First-principles data

Formula; Symmetry; Theory; Result
FeGeSe; P21/c; r²SCAN; "conduction-band density-of-states effective mass 2.7 m_e; effective density of states for electrons at T = 300 K 1.1e+20 cm⁻³; energy offset of the second conduction band from the first 0.26 eV; hole effective mass 3.1 m_e; hole DOS mass mdh 9.6 m_e; effective valence band density of states (300 K) 7.5e+20 cm⁻³"
Ac₂Ce₂O₇; Fd3̄m, no. 227; r²SCAN; "conduction-band density-of-states effective mass 33 m_e; effective density of states for electrons at T = 300 K 4.7e+21 cm⁻³; energy offset of the second conduction band from the first 0.00 eV; hole effective mass 5.6 m_e; hole DOS mass mdh 15 m_e; effective valence band density of states (300 K) 1.4e+21 cm⁻³"
CsK₂O₈P₂Yb; P3̄m1, no. 164; r²SCAN; "conduction-band density-of-states effective mass 8.8 m_e; effective density of states for electrons at T = 300 K 6.5e+20 cm⁻³; energy separation to the next conduction band of the same spin 4.80 eV; exchange splitting between the conduction band minima of the two spin channels 4.80 eV; hole effective mass 9.9 m_e; hole DOS mass mdh 9.9 m_e"
ZnVF5; P21/c; r2SCAN+U; "conduction-band density-of-states effective mass 18 m_e; effective density of states for electrons at T = 300 K 2e+21 cm⁻³; energy separation to the next conduction band of the same spin 0.00 eV; exchange splitting between the conduction band minima of the two spin channels 1.25 eV; hole effective mass 31 m_e; hole DOS mass mdh 18 m_e"
Br₈CaLi₂Np; P1̄, no. 2; r2SCAN+rVV10; "conduction-band density-of-states effective mass 8.8 m_e; effective density of states for electrons at T = 300 K 6.6e+20 cm⁻³; energy separation to the next conduction band of the same spin 0.00 eV; exchange splitting between the conduction band minima of the two spin channels 0.64 eV; hole effective mass 12 m_e; hole DOS mass mdh 6.5 m_e"
K2PtI6; P4/mnc; r2SCAN+rVV10; "conduction-band density-of-states effective mass 1.3 m_e; effective density of states for electrons at T = 300 K 3.5e+19 cm⁻³; energy offset of the second conduction band from the first 0.00 eV; hole effective mass 1.7 m_e; hole DOS mass mdh 6.3 m_e; effective valence band density of states (300 K) 3.9e+20 cm⁻³"
Cs₃KN₂O₆; P3̄m1, no. 164; r²SCAN; "conduction-band density-of-states effective mass 9.4 m_e; effective density of states for electrons at T = 300 K 7.2e+20 cm⁻³; energy separation to the next conduction band of the same spin 0.00 eV; hole DOS mass mdh 23 m_e; effective valence band density of states (300 K) 2.7e+21 cm⁻³; splitting between the top valence band and the next same-spin band 0.00 eV"
Na4TlIn3O8; R-3m; r²SCAN; "conduction-band density-of-states effective mass 0.30 m_e; effective density of states for electrons at T = 300 K 4.1e+18 cm⁻³; energy offset of the second conduction band from the first 2.83 eV; hole effective mass 4.2 m_e; hole DOS mass mdh 13 m_e; effective valence band density of states (300 K) 1.2e+21 cm⁻³"
PbRb; I4₁/acd, no. 142; r²SCAN; "conduction-band density-of-states effective mass 0.98 m_e; effective density of states for electrons at T = 300 K 2.4e+19 cm⁻³; energy offset of the second conduction band from the first 0.00 eV; hole effective mass 0.55 m_e; hole DOS mass mdh 0.47 m_e; effective valence band density of states (300 K) 8.1e+18 cm⁻³"
As₃Fe₄O₂₁; Cmm2, no. 35; r2SCAN+U; "conduction-band density-of-states effective mass 12 m_e; effective density of states for electrons at T = 300 K 9.9e+20 cm⁻³; energy separation to the next conduction band of the same spin 0.35 eV; hole DOS mass mdh 24 m_e; effective valence band density of states (300 K) 2.9e+21 cm⁻³; splitting between the top valence band and the next same-spin band 0.00 eV"
Cr₃LiO₈; C2/m, no. 12; r2SCAN+U; "conduction-band density-of-states effective mass 7.0 m_e; effective density of states for electrons at T = 300 K 4.7e+20 cm⁻³; energy separation to the next conduction band of the same spin 0.02 eV; hole effective mass 13 m_e; hole DOS mass mdh 15 m_e; effective valence band density of states (300 K) 1.5e+21 cm⁻³"
Cd₂HgS₃; Cmc2₁, no. 36; r2SCAN+rVV10; "conduction-band density-of-states effective mass 0.12 m_e; effective density of states for electrons at T = 300 K 1e+18 cm⁻³; energy offset of the second conduction band from the first 1.51 eV; hole effective mass 1.1 m_e; hole DOS mass mdh 1.6 m_e; effective valence band density of states (300 K) 5.3e+19 cm⁻³"
AsFeNb; F4̄3m, no. 216; r²SCAN; "conduction-band density-of-states effective mass 0.70 m_e; effective density of states for electrons at T = 300 K 1.5e+19 cm⁻³; energy offset of the second conduction band from the first 0.62 eV; hole effective mass 0.94 m_e; hole DOS mass mdh 3.8 m_e; effective valence band density of states (300 K) 1.9e+20 cm⁻³"
BeIn₂Se₄; I4̄, no. 82; r2SCAN+rVV10; "conduction-band density-of-states effective mass 0.19 m_e; effective density of states for electrons at T = 300 K 2.1e+18 cm⁻³; energy offset of the second conduction band from the first 0.96 eV; hole effective mass 0.66 m_e; hole DOS mass mdh 1.8 m_e; effective valence band density of states (300 K) 6.2e+19 cm⁻³"
Co₂Ge₂NbV; Pm, no. 6; r²SCAN; "conduction-band density-of-states effective mass 0.51 m_e; effective density of states for electrons at T = 300 K 9.2e+18 cm⁻³; energy offset of the second conduction band from the first 0.08 eV; hole effective mass 1.5 m_e; hole DOS mass mdh 2.4 m_e; effective valence band density of states (300 K) 9.1e+19 cm⁻³"
Cs2Y2PuS6; C2/m; r2SCAN+rVV10; "conduction-band density-of-states effective mass 16 m_e; effective density of states for electrons at T = 300 K 1.6e+21 cm⁻³; energy separation to the next conduction band of the same spin 0.19 eV; hole effective mass 2.4 m_e; hole DOS mass mdh 2.5 m_e; effective valence band density of states (300 K) 1e+20 cm⁻³"